1. Hf2CN4 in P-3m1, Cu interstitial defect, under the most favorable growth conditions for the defect: r2SCAN with HSE06 band edges formation energy with the Fermi level at midgap 2.76 eV
2. SnGaTi4C2 in P-6m2: r2SCAN (remark: metallic, and in good metals electrons carry most of the heat) Pugh's ductility index (B/G) 1.33, longitudinal sound velocity vL 7.12 km s⁻¹, transverse elastic wave velocity vt 4.36 km s⁻¹, Debye sound velocity vD 4.82 km s⁻¹, θ_Debye 592 K, κL,min 1.5 W/(m·K)
3. Al2Nb3HfC2 in P3m1: r2SCAN electric field gradient Vzz at Hf 13.2 ×10²¹ V/m², EFG asymmetry parameter η at the Hf site 0.00, Hf quadrupolar coupling magnitude 1076 MHz, highest-frequency Hf NQR line 231 MHz
4. HgZnSTe in I212121, +1.5% uniaxial strain along [001]: vdW-DF3-opt2 volume per atom 27 Å^3/atom
5. PbK2Si4O10 in P-1: r2SCAN theoretical Eg^dir (with SOC) 4.19 eV
6. Al2PtCa in R3m: PET-OMat-S (machine-learned potential) softest optical mode frequency at q = 0 (negative if unstable) 118.6 1/cm
7. Sn2In3Zn2N7 in P3, (10-10)-oriented surface: r2SCAN+rVV10 surface energy γ 1.6 J/m^2
8. Al2ZnSrS5 in C222: r2SCAN mass per unit volume 3.01 g/cm3, formation energy ΔEcp relative to the most competing phases 102 meV atom⁻¹, cohesive energy Ec 4.24 eV per atom
9. Al2RuZr in P4/mmm: r2SCAN Ru quadrupolar coupling magnitude 29.7 MHz, highest-frequency Ru NQR line 8.91 MHz, electric field gradient Vzz at Al -1.01 ×10²¹ V/m², EFG asymmetry parameter η at the Al site 0.00, Al quadrupolar coupling magnitude 3.60 MHz, highest-frequency Al NQR line 1.08 MHz
10. RuMnMg2As2 in Ibam: r2SCAN largest local spin moment inside an integration sphere 3.52 Bohr magnetons
11. Sc2TeO6 in P42/mnm: r2SCAN electric field gradient Vzz at Sc 2.41 ×10²¹ V/m², EFG asymmetry parameter η at the Sc site 0.00, Sc quadrupolar coupling magnitude 12.8 MHz, highest-frequency Sc NQR line 2.75 MHz, electric field gradient Vzz at Te -2.86 ×10²¹ V/m², EFG asymmetry parameter η at the Te site 0.88
12. Ga4IrCoSc2 in Amm2: r2SCAN enthalpy of formation -0.6 eV per atom